First-principles data

- Sr3CdIrO6 (R-3c): r²SCAN depth of absorption at 30.4 nm by TDDFT 14.0 nm, depth of absorption at 58.4 nm by TDDFT 10.2 nm, reflectance at 30.4 nm by TDDFT 2.14 %, reflectance at 58.4 nm by TDDFT 4.77 %
- MAB phase Mn₂AlB₂: r²SCAN depth of absorption at 30.4 nm by TDDFT 33.8 nm, depth of absorption at 58.4 nm by TDDFT 8.9 nm, reflectance at 30.4 nm by TDDFT 0.51 %, reflectance at 58.4 nm by TDDFT 23.0 %